First-principles data

Calculations on LuCu2BS4 (space group I-42m) with r2SCAN yield a cell volume V of 256.2 Å³ and a number of formula units Z of 2.
With r2SCAN, we obtain for CaMnZnP₂ (space group #10) a cell volume V (Z = 2) of 191.8 Å³.
Calculations on CoPt (space group P4/nmm) with MEAM (force field) yield a cell volume V of 53.28 Å³ and a number of atoms in the cell of 4.
With rVV10, we obtain for CdMoTeO₆ (space group #113) a cell volume V of 260.3 Å³ and a number of atoms in the cell of 18.
With PET-OMat-S (machine-learned potential), we obtain for Mo2Ru3Al2Rh (space group Amm2) a cell volume V (Z = 2) of 231.5 Å³.
Calculations on LuVN₂ (space group #194) with TM yield a cell volume V of 85.00 Å³ and a number of atoms in the cell of 8.
Calculations on V₂GeSn (space group #156) with PET-OMat-S (machine-learned potential) yield a cell volume V of 77.65 Å³ and a number of formula units Z of 1.
With HSE12, we obtain for PtNi6Cu (space group P4/mmm) (remark: doubtful) a cell volume V (Z = 1) of 99.01 Å³.
Calculations on Ca₃Ni₅Si (space group #164) with r2SCAN yield a cell volume V of 275.2 Å³, a number of atoms in the cell of 18 and a volume per atom of 15.29 Å³.
With r2SCAN+rVV10, we obtain for Ba₃(AsO₄)₂ (space group #166) a cell volume V (hexagonal axes, 39 atoms) of 606.5 Å³.
With PBE, we obtain for LuAg₂GaO₄ (space group #1) a cell volume V (Z = 3) of 339.3 Å³.
Calculations on B20 CoSi (space group P213) with r2SCAN yield a cell volume V (8 atoms) of 84.21 Å³.
With r2SCAN, we obtain for Sr₅LaAlSi₅ (space group #38) a cell volume V of 674.9 Å³ and a number of formula units Z of 2.
With MS1, we obtain for CsClF2 (space group R-3m) a cell volume V (hexagonal axes) of 372.6 Å³ and a number of formula units Z of 3.
Calculations on CuGa₃As₂Se₂ (space group #115) with r2SCAN+rVV10 yield a cell volume V (8 atoms) of 176.2 Å³ and a volume per atom of 22.03 Å³.
Calculations on Mg₁₆HoCo₁₂ (space group #217) with PBE yield a cell volume V (58 atoms) of 936.7 Å³.
With r2SCAN+rVV10, we obtain for Rb₂AuSb (space group #63) a cell volume V (Z = 4) of 584.8 Å³.
Calculations on fcc La (space group Fm-3m) with r2SCAN yield a cell volume V (4 atoms) of 146.9 Å³.
With r2SCAN, we obtain for Cs2SnH5F (space group I4mm) a cell volume V (Z = 2) of 363.0 Å³.
With LDA, we obtain for In₃NAs₂ (space group #156) a cell volume V of 138.9 Å³, a number of formula units Z of 1 and a volume per atom of 23.15 Å³.
With PBEsol, we obtain for Cd2SeTe (space group P4/nmm) a cell volume V of 198.6 Å³ and a number of formula units Z of 2.
Calculations on ZnSe (space group #129) with r2SCAN+rVV10 yield a cell volume V of 89.04 Å³, a number of atoms in the cell of 4 and a volume per atom of 22.26 Å³.
Calculations on ScPtNiCu (space group #47) with r2SCAN yield a cell volume V of 55.79 Å³ and a number of atoms in the cell of 4.
With PBEsol, we obtain for Li₂SbNbO₆ (space group #148) a cell volume V (hexagonal axes, Z = 3) of 318.9 Å³ and a volume per atom of 10.63 Å³.